First-principles data

NaIn5Br6 (C2/m, no. 12)
functional: r²SCAN+rVV10
number of electrons in occupied 5s states per In atom: 1.8
band center ε_5s − E_VBM of occupied In states: -3.25 eV
number of electrons in occupied 5p states per In atom: 1.0
number of electrons in occupied 4p states per Br atom: 5.4
band center ε_4p − E_VBM of occupied Br states: -3.09 eV

Sc5Pd2Ga5 (Immm, no. 71)
functional: r2SCAN
volume-normalized absorption cross section of a small nanosphere in water (400–700 nm): 16 μm²/μm³
volume-normalized absorption cross section of a small nanosphere in water (700–1350 nm): 5.4 μm²/μm³

Pd8Pt2Te (C2/m)
functional: r2SCAN
number of electrons in occupied 4d states per Pd atom: 9.3
occupied Pd 4d band centre relative to EF: -2.61 eV
number of electrons in occupied 5d states per Pt atom: 9.0
occupied Pt 5d band centre relative to EF: -2.85 eV
number of electrons in occupied 5s states per Te atom: 1.7
occupied Te 5s band centre relative to EF: -12.65 eV

Sr2CuO4 (I4/mmm, no. 139)
functional: r2SCAN
mean Bader charge on strontium atoms: 1.60 e
mean Bader charge on copper atoms: 1.44 e
mean Bader charge on oxygen atoms: -1.16 e

Hf2Ni3Al (P6_3/mmc, no. 194)
functional: r2SCAN
principal component of the electric field gradient at the hafnium site: 2.84 ×10²¹ V/m²
quadrupole asymmetry parameter for hafnium: 0.00
Hf quadrupolar coupling constant CQ (absolute value): 232 MHz
maximum hafnium nuclear quadrupole resonance (NQR) frequency: 49.6 MHz
principal component of the electric field gradient at the nickel site: 0.18 ×10²¹ V/m²
quadrupole asymmetry parameter for nickel: 0.37

ScZr6In (P-6m2)
functional: r2SCAN
imaginary part of the interband dielectric function at 3 eV: 17
imaginary part of the interband dielectric function at 5 eV: 7.0

lead diselenide (I4/mcm, no. 140)
functional: HSE06
calculated HOMO-LUMO energy gap ΔEHL: 0.171 eV

WMoSe2S2 (P-6m2), interstitial H, in the growth that favours it most
functional: r²SCAN+rVV10 with HSE06 band edges
E_form at the VBM (q = +1): 0.84 eV
E_form at the VBM (q = 0): 2.05 eV
E_form at the VBM (q = -1): 3.70 eV

C3H6NO5PZn (P2_1/c, no. 14)
functional: r²SCAN+rVV10
number of electrons in occupied 2p states per N atom: 4.0
band center ε_2p − E_VBM of occupied N states: -7.05 eV
number of electrons in occupied 1s states per H atom: 0.6
band center ε_1s − E_VBM of occupied H states: -5.97 eV
number of electrons in occupied 3d states per Zn atom: 9.9
band center ε_3d − E_VBM of occupied Zn states: -3.73 eV

C3IN (P2_1/m, no. 11)
functional: DD-r²SCANH
calculated Eg (direct): 5.641 eV

lithium ethanethiolate (P2_1/c, no. 14), electrons
functional: HSE06 with spin–orbit coupling
S at carrier concentration 1e+18 cm⁻³ and T = 300 K: -482 μV/K
S at carrier concentration 1e+19 cm⁻³ and T = 300 K: -287 μV/K
S at carrier concentration 1e+20 cm⁻³ and T = 300 K: -117 μV/K

antifluorite Na2O(110)/orthorhombic Na2PtO2(001)
functional: r²SCAN+rVV10 with HSE06 band edges
VBO (Na2O − Na2PtO2): -1.27 eV
CBO (Na2O − Na2PtO2): -0.868 eV

HfRuRh2B (P4/mmm, no. 123)
functional: r2SCAN
unscreened plasma energy of the conduction electrons: 3.53 eV
lowest of the three principal unscreened plasma energies: 3.09 eV
lowest plasmon frequency: 13.38 eV
solar energy absorption of an opaque layer: 50 %
T_lum (film thickness 10 nm): 24 %
width of the photon-energy range with hyperbolic dispersion: 0.00 eV

ScSbSe3 (P2_1/m, no. 11), sheet, 1 layer
functional: rVV10
cleavage energy: 0.34 J/m²

LaPdSbO6 (P312, no. 149), Mg_La defect, in equilibrium with the phases into which the crystal would decompose
functional: r²SCAN with HSE06 band edges
remark: further charges may be stable
E_form at the VBM (q = +1): 3.50 eV
E_form at the VBM (q = 0): 3.34 eV
E_form at the VBM (q = -1): 4.20 eV

Ag3OsCl8 (C222, no. 21)
functional: HSE06
calculated lowest direct bandgap: 0.34 eV